First-principles data

Formula & Space group & Method & Result \\
\hline
monoclinic PdAuSe$_{4}$ & P2/m, #10 & r2SCAN meta-GGA & conventional cell volume 135.9 Å³; number of atoms in the cell 6; volume per atom 22.65 Å³ \\
monoclinic C$_{3}$H$_{3}$ClN$_{2}$O$_{3}$ & P2$_{1}$/m, #11 & rVV10 & volume of the unit cell 268.6 Å³; number of atoms in the cell 24 \\
Ti4Pd3Au & Pm & r2SCAN meta-GGA & cell volume V (Z = 1) 127.0 Å³ \\
tetragonal MnCo & P4/mmm, #123 & r2SCAN meta-GGA & unit cell volume 23.66 Å³; number of atoms in the cell 2 \\